HfCo$_2$BSi (I4mm, #107) by HISS -> cell volume V 112.9 Å³, number of formula units Z 2
zinc blende CuCl by LDA -> unit cell volume 142.0 Å³, number of atoms in the cell 8
TiCu$_2$Ga (P4/mmm, #123) by SevenNet-l3i5 (machine-learned potential) -> unit cell volume (4 atoms) 55.58 Å³, volume per atom 13.90 Å³
CaTi$_3$O (Cmcm, #63) by r2SCAN -> unit-cell volume (20 atoms) 372.0 Å³